a-O60Y40, silicon incorporated on the oxygen site (Si_O), site-averaged by HSE06 hybrid DFT (remark: this method failed its lab check; a learned potential made the glass) -> effective correlation energy U for charge state +1 -0.41 eV, effective correlation energy U for charge state 0 1.00 eV, effective correlation energy U for charge state -1 -0.40 eV